First-principles data

r2SCAN predicts that Ni3PtGa4 (R3) has a total magnetic moment of 0.00 μB per formula unit.
r2SCAN gives Sc6S5 (C2/m, No. 12) a total magnetic moment of 0.00 μB per formula unit.
r2SCAN+rVV10 gives KAlBr4 (Pnna) a total magnetic moment of 0.00 μB per formula unit.
r2SCAN+rVV10 gives CsPbClF2 (P4mm) a total magnetic moment of 0.00 μB per formula unit.
r2SCAN+rVV10 gives In2Sr9As6Te3 (C2/m, No. 12) a total magnetic moment of 0.00 μB per formula unit.
r2SCAN gives ZrDyN2 (R-3m, No. 166) (remark: 4f moments left out) a total magnetic moment of 0.00 μB per formula unit.
HSE06 gives LiGdSi2N4 (I-4) (remark: the magnetic order is undecided) a total magnetic moment of 7.00 μB per formula unit.
r2SCAN gives monoclinic trilead bis(orthophosphate) a total magnetic moment of 0.00 μB per formula unit.
r2SCAN gives Ti8C3N2 (C2/m, No. 12) a total magnetic moment of 0.00 μB per formula unit.
r2SCAN predicts that Co3Cd3B4O12 (R3, No. 146) (remark: another spin order may be lower) has a total magnetic moment of 2.99 μB per formula unit.
r2SCAN gives Ni3KF7 (Imma, No. 74) a total magnetic moment of 0.01 μB per formula unit.
r2SCAN gives VTiGe (P4/nmm, No. 129) a total magnetic moment of 0.00 μB per formula unit.